First-principles data

We ran r²SCAN on interstitial oxygen in ScZr3O [Pm-3m, No. 221] and found that its binding energy of an extra oxygen atom to the host lattice is 5.66 eV, its ΔV_rel(O_i) is 2.5 Å³ and its M_tot(host cell + one O atom) − M_tot(host cell) is 0.00 μB.